Simulation summary

formula & space group & functional & conduction-band density-of-states effective mass [m0] & effective conduction band density of states (300 K) [cm^-3] & energy difference between the first and second conduction bands [eV] & m_h* [m0] & valence-band density-of-states effective mass [m0] & effective DOS N_v (T = 300 K) [cm^-3] \\
\hline
double perovskite cesium sodium scandium chloride & Fm-3m, #225 & r2SCAN+rVV10 & 14 & 1.3e+21 & 0.00 & 2.3 & 8.5 & 6.2e+20 \\